DFT results

Within r2SCAN meta-GGA, intermetallic FeCo2Zn (P4/mmm) is found to have a largest local spin moment inside an integration sphere of 2.98 Bohr magnetons. intermetallic V5Ru2 (C2/m) was studied in r2SCAN meta-GGA, where its elastic tensor component C44 equals 88.0 GPa, its elastic tensor component C55 equals 112 GPa, its elastic tensor component C66 equals 90.6 GPa, its elastic tensor component C15 equals -26.5 GPa, its elastic tensor component C25 equals -3.6 GPa and its elastic tensor component C35 equals 26.1 GPa.